KLiCeI5 (C2/c) by r2SCAN+U -> Bader volume averaged over K sites 24.9 Å3, Bader volume averaged over Li sites 4.2 Å3, Bader volume averaged over Ce sites 22.6 Å3, Bader volume averaged over I sites 58.8 Å3
Zr2InC MAX phase (P63/mmc), (0001) surface, ending in Zr over C by r2SCAN meta-GGA -> vacuum work function 4.52 eV
Cu2GaBS4 (I-4), antisite sulfur on the boron sublattice, defect formation energy minimized over growth conditions by r2SCAN with HSE06 band edges -> formation energy at the VBM for charge state +2 3.58 eV, formation energy at the VBM for charge state +1 3.07 eV, formation energy at the VBM for charge state 0 3.63 eV, formation energy at the VBM for charge state -1 4.90 eV, formation energy at the VBM for charge state -2 6.45 eV, formation energy at the VBM for charge state -3 8.58 eV
ZnCd2Al3Bi3Se3 (Cm) by HSE06 hybrid DFT -> calculated energy gap 0.31 eV
BaMgPdSn2 (P4/nmm), recoil-free γ-ray resonance absorption by tin-119 by r2SCAN meta-GGA -> average isomer shift relative to CaSnO3 or SnO2 1.98 mm/s
Zr3Co7Cu2 (R-3m) by r2SCAN meta-GGA -> dNN(Co–Co) 2.37 Å, Co–Cu nearest-neighbor distance 2.46 Å, Zr–Co nearest-neighbor distance 2.75 Å, Zr–Cu nearest-neighbor distance 2.75 Å
CsRbZnFeH6 (P3m1) by PET-OMat-S (machine-learned potential) -> formation energy -0.20 eV per atom
RbUO3Cl (P21/m) by r2SCAN meta-GGA -> shortest center-to-vertex distance in the Rb coordination polyhedron 2.851 Å, longest Rb bond length in the first coordination shell 3.649 Å
Sc4Co3Au (P4/mmm) by r2SCAN meta-GGA -> fractional change in magnetic moment per fractional change in volume 1.71, bulk modulus 103 GPa
V6C3O (R3) by PET-OMAD-S (machine-learned potential) -> elastic constant C44 140.0 GPa, polycrystalline Poisson's ratio ν (Hill average) 0.300, longitudinal sound speed in the polycrystalline material 8.300 km s⁻¹, speed of sound (shear waves, polycrystal) 4.438 km s⁻¹, elastic-constant Debye temperature TD 687.4 K
Pnma Ca3SiO(100)/F-43m GaP(110) interface by r2SCAN+rVV10 -> work of separation (WoS) 1.31 J/m^2, shortest nearest-neighbor distance across the interface 2.25 Å, interface dipole barrier -2.88 eV
Bi2CoRuO8 (Cmmm) by r2SCAN+U -> magnitude of the Co quadrupole coupling constant 94.8 MHz, position of the highest-frequency peak in the cobalt NQR spectrum 19.1 MHz, EFG tensor eigenvalue Vzz for Ru 8.53 ×10²¹ V/m², (Vxx − Vyy)/Vzz at the Ru site 0.80, magnitude of the Ru quadrupole coupling constant 94.9 MHz, position of the highest-frequency peak in the ruthenium NQR spectrum 25.9 MHz
TlMnVCl6 (C2) by r2SCAN + spin-orbit coupling -> V orbital moment for magnetization along the b axis -0.036 μB
stannite Cu2HgSnTe4 by HSE06 + spin-orbit coupling -> Sa (undoped, 300 K) -150 μV K⁻¹, Sa (undoped, 600 K) -123 μV K⁻¹, Sa (undoped, 900 K) -100 μV K⁻¹, thermoelectric power of the undoped crystal parallel to the c axis at 300 K -91 μV K⁻¹, thermoelectric power of the undoped crystal parallel to the c axis at 600 K -83 μV K⁻¹, thermoelectric power of the undoped crystal parallel to the c axis at 900 K -65 μV K⁻¹
Bi4As2Se3 (P-3m1) by r2SCAN+rVV10 -> VBM-referenced center of mass of the occupied As 4p partial DOS -2.34 eV, Se 4p orbital occupancy per atom 4.5, VBM-referenced center of mass of the occupied Se 4p partial DOS -2.57 eV
Sr6SnO8 (Fm-3m), antisite tin on the strontium sublattice by DD-RSH-CAM (remark: further charges may be stable) -> charge-state transition level (2+/0) referenced to the VBM 3.66 eV, charge-state transition level (2+/0) under the CBM 2.03 eV
CaNi2O4 (P2/c) by r2SCAN+U -> energy separation between the spin-up and spin-down valence band maxima 0.09 eV, energy separation between the spin-up and spin-down conduction band minima 0.26 eV
AuAgPd2In (R3m) by OFR2 -> mean atomic volume 16.9 A^3/atom
TiTaMn2 (P4/mmm) by r2SCAN meta-GGA -> site-projected magnetic moment of Ti -0.39 μB, site-projected magnetic moment of Ta -0.23 μB, site-projected magnetic moment of Mn 0.75 μB
SiSSe (Ima2), +1% biaxial strain in the (010) plane by HSE06+D3 (remark: without LO-TO splitting) -> highest phonon wavenumber at q = 0 (without LO–TO splitting) 597 cm-1
NiPdTe3 (Cmc21) by r2SCAN meta-GGA -> Ni–Te nearest-neighbor distance 2.62 Å, Pd–Te nearest-neighbor distance 2.71 Å
LiRuO3 (R-3) by r2SCAN meta-GGA -> formation energy -1.45 eV per atom
TlNbOBr4 (C2) by HSE06 + spin-orbit coupling -> intrinsic carrier density at 900 K 3.5e+15 cm⁻³
MgCoPdO4 (Imma), 300 K by r2SCAN+U -> cubic force at classical thermal amplitudes (% of harmonic) 16, % of heat-carrying phonon scattering from 4ph processes 3, coherences' conductivity κC as a percentage of total lattice thermal conductivity 1
Ti3MnCu2Al3 (P-62m) by r2SCAN meta-GGA -> Ti 3d projected DOS at the Fermi level (states/eV per Ti atom) 1.04, Mn 3d projected DOS at the Fermi level (states/eV per Mn atom) 0.40, Cu 3d projected DOS at the Fermi level (states/eV per Cu atom) 0.24, Al 3p projected DOS at the Fermi level (states/eV per Al atom) 0.39
La2(HPO3)3·H2O (C2/c) by r2SCAN meta-GGA -> electron mass 2° off the c-axis 36 m_0
Ba4SrSn5O15 (P4/mmm) by r2SCAN meta-GGA -> average Ba Bader charge 1.58 e, average Sr Bader charge 1.65 e, average Sn Bader charge 2.60 e, average O Bader charge -1.40 e
Ta3W5 (P4/mmm) by r2SCAN meta-GGA -> Ta 5d projected DOS at the Fermi level (states/eV per Ta atom) 0.33, W 5d projected DOS at the Fermi level (states/eV per W atom) 0.33
β-Al1.25Ga0.75O3/β-In0.25Ga1.75O3 on β-Al0.25Ga1.75O3(001) by a dielectric-dependent hybrid + spin-orbit coupling (remark: this method failed a lab check: barrier for holes) -> valence band offset ΔEv (positive if lower in β-In0.25Ga1.75O3) -0.217 eV
MnP2O7 (P21/c) by HSE06 hybrid DFT -> magnitude of the largest Mn magnetic moment within atomic spheres 2.57 μB
Pt2CuGa (Cmmm) by r2SCAN meta-GGA -> elastic shear modulus 68.7 GPa, Young's modulus (Y) 186 GPa, Poisson's ratio 0.35, calculated density 15.5 g/cm^3, bulk modulus 212 GPa, Ranganathan–Ostoja-Starzewski anisotropy index 0.66
ZnInCrSe4 (Imma), at 300 K by r2SCAN meta-GGA -> heat-carrier mean free path (median) 100 nm, v_median of heat-carrying phonons 2.3 km s⁻¹, median lifetime of heat-carrying phonons 38 ps